First-principles data

1. CrPuO3 (space group Pnma): r2SCAN+U main component Vzz of the EFG tensor at Cr -0.85 ×10²¹ V/m², EFG asymmetry parameter η at the Cr site 0.25, magnitude of CQ(Cr) 3.10 MHz, highest zero-field quadrupole resonance frequency of the Cr nuclei 1.56 MHz
2. HfTi2P (space group Cmcm): r²SCAN orbital-resolved DOS at EF for Hf 5d (eV⁻¹ per Hf atom) 0.58, orbital-resolved DOS at EF for Ti 3d (eV⁻¹ per Ti atom) 1.00, orbital-resolved DOS at EF for P 3p (eV⁻¹ per P atom) 0.045
3. LiHg₂AlSe₄ (space group I4̄): r2SCAN+rVV10 elastic shear modulus 16 GPa, elastic modulus 44 GPa
4. In₂AlAs₂Sb (space group I4̄m2), Se incorporated on the As sublattice, substitution level 1/10: PET-MAD-S 1.6 (machine-learned potential) substitution energy -0.32 eV
5. Ga₃AlO₆ (space group P1̄), Ga self-interstitial: DD-RSH-CAM (remark: further charges may be stable) E(3+/2+) - E_VBM 4.87 eV, E_CBM - E(3+/2+) 1.42 eV, E(2+/1+) - E_VBM 5.01 eV, E_CBM - E(2+/1+) 1.27 eV, E(1+/0) - E_VBM 6.25 eV, E_CBM - E(1+/0) 0.04 eV
6. InAu2Sb (space group Pmmn), (100) surface, 4.4 Å film: r2SCAN+rVV10 work function Φ 4.45 eV
7. Pd₆Cd₂H (space group Fm3̄m): r2SCAN with the coupling to phonons γ (r2SCAN, with SOC correction if any) 18.92 mJ/(mol K²)
8. Cr₂SiO₄ (space group Fddd): r2SCAN+U mean on-site force constant Φii of Cr 205 N/m, mean on-site force constant Φii of Si 715 N/m, mean on-site force constant Φii of O 298 N/m
9. Mg₄ZrN₄ (space group P1̄), p-type conduction: r2SCAN+SOC S at carrier concentration 1e+18 cm⁻³ and T = 300 K 672 μV/K, S at carrier concentration 1e+19 cm⁻³ and T = 300 K 474 μV/K, S at carrier concentration 1e+20 cm⁻³ and T = 300 K 280 μV/K, S at carrier concentration 1e+21 cm⁻³ and T = 300 K 111 μV/K
10. TaNb (space group P2₁/m): r²SCAN (remark: metallic, and in good metals electrons carry most of the heat) Wiedemann–Franz electronic thermal conductivity at room temperature 32 W m-1 K-1, B/G 3.91, longitudinal sound velocity 4.48 km/s, shear wave velocity 1.96 km/s, average elastic wave velocity vm 2.21 km/s, Debye characteristic temperature 251 K, κ_min 0.68 W m-1 K-1 [expt.: Nb0.5Ta0.5 (alloy, Im-3m): Debye temperature = 261 K]
11. Ho₂CuGe₄O₁₂ (space group P1̄), temperature: 300 K: r²SCAN median free path of the heat carriers 28 nm, v_median of heat-carrying phonons 2.6 km/s, median τ of heat-carrying phonons 10 ps
12. NiAu5Zn4 (space group P4/mmm): r²SCAN per-atom electron population of the occupied Ni(3d) states 9.0, Ni 3d-band center vs. EF (occupied states) -1.05 eV, per-atom electron population of the occupied Au(5d) states 9.8, Au 5d-band center vs. EF (occupied states) -5.08 eV, per-atom electron population of the occupied Zn(3d) states 10, Zn 3d-band center vs. EF (occupied states) -7.92 eV
13. Sc₄NiAu₃ (space group P4/mmm): r²SCAN main component Vzz of the EFG tensor at Ni 0.53 ×10²¹ V/m², EFG asymmetry parameter η at the Ni site 0.00, magnitude of CQ(Ni) 2.07 MHz, highest zero-field quadrupole resonance frequency of the Ni nuclei 1.03 MHz
14. InGaS₂ (space group I4/mcm): r²SCAN convex hull distance ΔE_hull 95 meV atom⁻¹, cohesive energy of the solid 3.43 eV atom⁻¹, volumetric mass density 4.40 g/cm³
15. Sr₂UHfN₄ (space group P2/m): HSE06 theoretical bandgap energy 0.00 eV
16. In3Te (space group Pmmn): r2SCAN+rVV10 ρλ along the worst axis 30.7 ×10⁻¹⁶ Ω m²